{"formula": "LiSrB3S6", "sg": "Cc", "xc": "r²SCAN", "effective electron mass in the b direction [mₑ]": 2.7, "electron eff. mass (8° off the (100) normal) [mₑ]": 4.3, "effective electron mass at 8° to the c direction [mₑ]": 7.5}
{"formula": "Co5Al", "sg": "C2/m", "xc": "r²SCAN", "ρλ along the worst axis [×10⁻¹⁶ Ω m²]": 9.81, "degree of transport spin polarisation [%]": 67}
{"formula": "CaPtAgGa2", "sg": "P4/nmm", "xc": "r²SCAN", "interband ε2 at 0.5 eV": 70, "interband ε2 at 0.75 eV": 45, "interband ε2 at 1 eV": 46, "interband ε2 at 1.25 eV": 29, "interband ε2 at 1.5 eV": 18, "interband ε2 at 2 eV": 12}
{"formula": "Ba2SrPd", "sg": "Pnma", "case": "(031) surface", "xc": "r²SCAN", "surface energy [J/m^2]": 0.3}